compound; symmetry; case; theory; result
spinel cobalt ferrite; Fd3̄m, No. 227; absolute temperature 600 K; r2SCAN+U; "κ_L 9.8 W/m·K; lattice thermal conductivity without isotope scattering 9.8 W/m·K; lattice thermal conductivity at a grain size of 100 nm 5.7 W/m·K; lattice component of thermal diffusivity 2.7 mm²/s; C_V/V 3.58 MJ/(m³ K); anharmonic phonon linewidth as a percentage of phonon frequency (weighted by heat capacity) 3.9"
Ca2Fe2O5; Pnma; at 600 K; r2SCAN+U; "lattice contribution to the thermal conductivity parallel to a 2.1 W/m·K; κ_L along b 2.4 W/m·K; c-axis lattice thermal conductivity 2.3 W/m·K"